{"compound": "orthorhombic LiSiON", "space_group": "Pca2_1, no. 29", "method": "r2SCAN", "main component V_zz of the EFG tensor at O [×10²¹ V/m²]": 4.31, "EFG asymmetry parameter η at the O site": 0.18, "abs(C_Q) for O [MHz]": 2.67, "max. NQR freq. (O) [MHz]": 0.795, "main component V_zz of the EFG tensor at N [×10²¹ V/m²]": -3.60, "EFG asymmetry parameter η at the N site": 0.01}
{"compound": "orthorhombic Sr3PdGa2", "space_group": "Pnma, no. 62", "method": "r2SCAN", "main component V_zz of the EFG tensor at Pd [×10²¹ V/m²]": 7.07, "EFG asymmetry parameter η at the Pd site": 0.12, "abs(C_Q) for Pd [MHz]": 113, "max. NQR freq. (Pd) [MHz]": 33.8}
{"compound": "cubic Mn23C6", "space_group": "Fm-3m, no. 225", "method": "r2SCAN", "main component V_zz of the EFG tensor at C [×10²¹ V/m²]": 0.65, "EFG asymmetry parameter η at the C site": 0.93}
{"compound": "tetragonal Na4CP2O7·2H2O", "space_group": "P-4, no. 81", "method": "r2SCAN+rVV10", "main component V_zz of the EFG tensor at C [×10²¹ V/m²]": 6.61, "EFG asymmetry parameter η at the C site": 0.30, "main component V_zz of the EFG tensor at P [×10²¹ V/m²]": 2.46, "EFG asymmetry parameter η at the P site": 0.78}
{"compound": "orthorhombic K2NiVSe4", "space_group": "Fddd, no. 70", "method": "r2SCAN+rVV10", "main component V_zz of the EFG tensor at K [×10²¹ V/m²]": 0.87, "EFG asymmetry parameter η at the K site": 1, "abs(C_Q) for K [MHz]": 1.27, "max. NQR freq. (K) [MHz]": 0.733, "main component V_zz of the EFG tensor at Ni [×10²¹ V/m²]": -12.8, "EFG asymmetry parameter η at the Ni site": 0.20}
{"compound": "Sc6VO12", "space_group": "R-3", "method": "r2SCAN", "main component V_zz of the EFG tensor at Sc [×10²¹ V/m²]": -5.29, "EFG asymmetry parameter η at the Sc site": 0.48, "abs(C_Q) for Sc [MHz]": 28.1, "max. NQR freq. (Sc) [MHz]": 5.89, "main component V_zz of the EFG tensor at V [×10²¹ V/m²]": 2.24, "EFG asymmetry parameter η at the V site": 0.00}
{"compound": "rhombohedral In5Bi", "space_group": "R32, no. 155", "method": "r2SCAN", "main component V_zz of the EFG tensor at Bi [×10²¹ V/m²]": -24.4, "EFG asymmetry parameter η at the Bi site": 0.00, "abs(C_Q) for Bi [MHz]": 249, "max. NQR freq. (Bi) [MHz]": 41.5}
{"compound": "rhombohedral Mn5Co2", "space_group": "R-3m, no. 166", "method": "r2SCAN", "main component V_zz of the EFG tensor at Co [×10²¹ V/m²]": 0.45, "EFG asymmetry parameter η at the Co site": 0.03, "abs(C_Q) for Co [MHz]": 4.58, "max. NQR freq. (Co) [MHz]": 0.980}
{"compound": "tetragonal Ti5MnRh4", "space_group": "P4/mmm, no. 123", "method": "r2SCAN", "main component V_zz of the EFG tensor at Mn [×10²¹ V/m²]": 3.42, "EFG asymmetry parameter η at the Mn site": 0.00, "abs(C_Q) for Mn [MHz]": 27.3, "max. NQR freq. (Mn) [MHz]": 8.19}
{"compound": "double perovskite Cs2CuSbCl6", "method": "r2SCAN+rVV10", "main component V_zz of the EFG tensor at Cs [×10²¹ V/m²]": 0.00, "main component V_zz of the EFG tensor at Cu [×10²¹ V/m²]": 0.00, "main component V_zz of the EFG tensor at Sb [×10²¹ V/m²]": 0.00, "main component V_zz of the EFG tensor at Cl [×10²¹ V/m²]": 14.2, "EFG asymmetry parameter η at the Cl site": 0.00, "abs(C_Q) for Cl [MHz]": 28.0}
{"compound": "monoclinic Ag3OsBr2F6", "space_group": "C2/m, no. 12", "method": "r2SCAN", "main component V_zz of the EFG tensor at Br [×10²¹ V/m²]": 15.7, "EFG asymmetry parameter η at the Br site": 0.68, "abs(C_Q) for Br [MHz]": 117, "max. NQR freq. (Br) [MHz]": 62.9}
{"compound": "Ti4Nb3Al", "space_group": "P4/mmm", "method": "r2SCAN", "main component V_zz of the EFG tensor at Ti [×10²¹ V/m²]": -0.88, "EFG asymmetry parameter η at the Ti site": 0.11, "abs(C_Q) for Ti [MHz]": 5.24, "max. NQR freq. (Ti) [MHz]": 1.12, "main component V_zz of the EFG tensor at Al [×10²¹ V/m²]": 0.02}
{"compound": "triclinic Al19CrO30", "space_group": "P1, no. 1", "method": "r2SCAN+U", "main component V_zz of the EFG tensor at Cr [×10²¹ V/m²]": 0.43, "EFG asymmetry parameter η at the Cr site": 0.36, "abs(C_Q) for Cr [MHz]": 1.55, "max. NQR freq. (Cr) [MHz]": 0.791}
{"compound": "tetragonal TaNi14Si", "space_group": "P4/mmm, no. 123", "method": "r2SCAN", "main component V_zz of the EFG tensor at Ta [×10²¹ V/m²]": -6.44, "EFG asymmetry parameter η at the Ta site": 0.00, "abs(C_Q) for Ta [MHz]": 493, "max. NQR freq. (Ta) [MHz]": 106, "main component V_zz of the EFG tensor at Si [×10²¹ V/m²]": -0.55, "EFG asymmetry parameter η at the Si site": 0.00}
{"compound": "Hf6Ni2N", "space_group": "C2/m", "method": "r2SCAN", "main component V_zz of the EFG tensor at Ni [×10²¹ V/m²]": 5.88, "EFG asymmetry parameter η at the Ni site": 0.69, "abs(C_Q) for Ni [MHz]": 23.0, "max. NQR freq. (Ni) [MHz]": 12.4, "main component V_zz of the EFG tensor at N [×10²¹ V/m²]": -0.45, "EFG asymmetry parameter η at the N site": 0.23}
{"compound": "rhombohedral CdSnF6", "space_group": "R-3, no. 148", "method": "r2SCAN", "main component V_zz of the EFG tensor at Cd [×10²¹ V/m²]": -1.85, "EFG asymmetry parameter η at the Cd site": 0.00, "main component V_zz of the EFG tensor at Sn [×10²¹ V/m²]": -1.27, "EFG asymmetry parameter η at the Sn site": 0.00, "main component V_zz of the EFG tensor at F [×10²¹ V/m²]": 13.0, "EFG asymmetry parameter η at the F site": 0.22}
{"compound": "rhombohedral Na4LiNp3N8", "space_group": "R-3m, no. 166", "method": "r2SCAN", "main component V_zz of the EFG tensor at Li [×10²¹ V/m²]": 0.142, "EFG asymmetry parameter η at the Li site": 0.58, "abs(C_Q) for Li [MHz]": 0.137, "max. NQR freq. (Li) [MHz]": 0.072}
{"compound": "triclinic C16H15Cl2NO2S", "space_group": "P-1, no. 2", "method": "r2SCAN+rVV10", "main component V_zz of the EFG tensor at N [×10²¹ V/m²]": -11.4, "EFG asymmetry parameter η at the N site": 0.11, "abs(C_Q) for N [MHz]": 5.62, "max. NQR freq. (N) [MHz]": 4.36, "main component V_zz of the EFG tensor at S [×10²¹ V/m²]": 5.13, "EFG asymmetry parameter η at the S site": 0.16}
{"compound": "monoclinic Ba5Sb2O9(O2)", "space_group": "C2/c, no. 15", "method": "r2SCAN", "main component V_zz of the EFG tensor at Sb [×10²¹ V/m²]": 4.05, "EFG asymmetry parameter η at the Sb site": 0.34, "abs(C_Q) for Sb [MHz]": 53.2, "max. NQR freq. (Sb) [MHz]": 15.6}
{"compound": "tetragonal MgIn2Ga9", "space_group": "P4/mmm, no. 123", "method": "r2SCAN", "main component V_zz of the EFG tensor at Mg [×10²¹ V/m²]": 0.31, "EFG asymmetry parameter η at the Mg site": 0.00, "abs(C_Q) for Mg [MHz]": 1.49, "max. NQR freq. (Mg) [MHz]": 0.446, "main component V_zz of the EFG tensor at In [×10²¹ V/m²]": 3.43, "EFG asymmetry parameter η at the In site": 0.00}
{"compound": "rhombohedral La6RhO12", "space_group": "R-3, no. 148", "method": "r2SCAN", "main component V_zz of the EFG tensor at La [×10²¹ V/m²]": -19.8, "EFG asymmetry parameter η at the La site": 0.57, "abs(C_Q) for La [MHz]": 98.8, "max. NQR freq. (La) [MHz]": 20.5, "main component V_zz of the EFG tensor at Rh [×10²¹ V/m²]": 1.63, "EFG asymmetry parameter η at the Rh site": 0.00}
{"compound": "monoclinic AgInF4", "space_group": "P2_1/c, no. 14", "method": "r2SCAN", "main component V_zz of the EFG tensor at Ag [×10²¹ V/m²]": 10.9, "EFG asymmetry parameter η at the Ag site": 0.48, "main component V_zz of the EFG tensor at In [×10²¹ V/m²]": -10.3, "EFG asymmetry parameter η at the In site": 0.30, "abs(C_Q) for In [MHz]": 192, "max. NQR freq. (In) [MHz]": 31.7}
{"compound": "SrCaLa2S4", "space_group": "P2/m", "method": "r2SCAN+rVV10", "main component V_zz of the EFG tensor at Sr [×10²¹ V/m²]": -0.47, "EFG asymmetry parameter η at the Sr site": 0.58, "abs(C_Q) for Sr [MHz]": 3.45, "max. NQR freq. (Sr) [MHz]": 0.559, "main component V_zz of the EFG tensor at Ca [×10²¹ V/m²]": 0.17, "EFG asymmetry parameter η at the Ca site": 0.30}
{"compound": "LaCu2GaAl", "space_group": "P4/nmm", "method": "r2SCAN", "main component V_zz of the EFG tensor at La [×10²¹ V/m²]": 5.54, "EFG asymmetry parameter η at the La site": 0.00, "abs(C_Q) for La [MHz]": 27.6, "max. NQR freq. (La) [MHz]": 5.91, "main component V_zz of the EFG tensor at Ga [×10²¹ V/m²]": -4.91, "EFG asymmetry parameter η at the Ga site": 0.00}